Simulation summary

formula  symmetry  theory  conventional cell volume [Å³]  number of formula units Z
Ti3Ta4  P6/mmm  r2SCAN meta-GGA  124.0  1